compound  symmetry  theory  non-polar reference's energy above the crystal [meV/atom]
wurtzite zinc telluride  -  r2SCAN+rVV10  222
10H-silicon carbide  No. 156  r2SCAN  471